Calculated properties

crystal	symmetry	case	theory	result
In2Al2PSb3	R3m	-	DFT (PBEsol)	elastic Debye temperature 241.7 K
Sb(0001)/rock salt-type LiCl(110) interface	-	-	r2SCAN+rVV10 with HSE06 band edges	electron barrier 4.11 eV
hexagonal Ti$_{5}$As$_{3}$	P6$_{3}$/mcm	-	DFT (r2SCAN)	Curie Weiss temperature 112 K
ZrRuIrAl	F-43m	-	hybrid DFT (HSE06)	theoretical band gap 0.69 eV
wurtzite aluminum nitride	-	$\mathrm{H_{i}}$–$\mathrm{N_{i}}$ center	DFT (r2SCAN)	metastable transition level above valence band (0/-1) 4.68 eV; metastable transition level above valence band (-1/-2) 2.86 eV
orthorhombic Sc$_{2}$SiSe$_{5}$	Imm2	-	r2SCAN+rVV10	theoretical band gap 0.97 eV
MoSi2-type Au2Al	I4/mmm	-1% biaxial strain in the (001) plane	WC	density of states within about 0.2 eV of the Fermi level 0.231 states/eV per atom; mean Fermi velocity 11.66 10⁵ m/s
CuAu-ordered GaAs$_{0.5}$P$_{0.5}$	-	$\mathrm{C_{As}}$, Δμ at the growth limit of lowest defect ΔH$_{f}$	r2SCAN with HSE06 band edges	formation energy with Fermi level at valence band top (charge 0) 2.13 eV; formation energy with Fermi level at valence band top (charge -1) 2.16 eV